Compound & Case & Method & Remark & Result \\
\hline
4H-silicon carbide & nearest-neighbor Al$_\text{Si}$–C$_\text{Si}$ pair & HSE06 & - & binding energy E$_{b}$ (energy released on pairing) for p-type limit, E$_{F}$ = E$_{v}$ 0.23 eV; binding energy E$_{b}$ (energy released on pairing) for E$_{F}$ = E$_{v}$ + E$_{g}$/2 0.00 eV; binding energy E$_{b}$ (energy released on pairing) for n-type limit, E$_{F}$ = E$_{c}$ 0.00 eV; binding energy E$_{b}$ (energy released on pairing) for neutral pair from neutral constituents 0.23 eV \\
ferroelectric orthorhombic hafnium oxide & nearest-neighbor F$_\text{O}$–Mg$_\text{Hf}$ pair & r2SCAN & the host may rearrange around F_O–Mg_Hf(+1); the host may rearrange around Mg_Hf(0) & binding energy E$_{b}$ (energy released on pairing) for (F$_\text{O}$-Mg$_\text{Hf}$)[+] formed from F$_\text{O}$[+] + Mg$_\text{Hf}$[0] 0.65 eV \\
gallium arsenide & nearest-neighbor Mg$_\text{Ga}$–Se$_\text{As}$ pair & r2SCAN & - & binding energy E$_{b}$ (energy released on pairing) for (Mg$_\text{Ga}$-Se$_\text{As}$)[0] formed from Mg$_\text{Ga}$[-] + Se$_\text{As}$[+] 0.66 eV \\
aluminum nitride & nearest-neighbor Ga$_\text{Al}$–Sc$_\text{Al}$ pair & PBE0 & - & binding energy E$_{b}$ (energy released on pairing) for (Ga$_\text{Al}$-Sc$_\text{Al}$)[0] formed from Ga$_\text{Al}$[0] + Sc$_\text{Al}$[0] -0.01 eV \\